Computed values

Compound	Symmetry	expt.	Theory	Coefficient of thermal expansion (CTE) in the a direction at 300 K [×10⁻⁶ K⁻¹]	b-axis CTE at 300 K [×10⁻⁶ K⁻¹]	Lattice thermal expansion coefficient (1/c)(dc/dT) at 300 K [×10⁻⁶ K⁻¹]
strontium indate	Pnma	-	r²SCAN	12.2	8.1	7.5
YAP (yttrium orthoaluminate)	-	linear thermal expansion coefficient 8.2 10⁻⁶/K	r²SCAN	2.9	8.8	8.8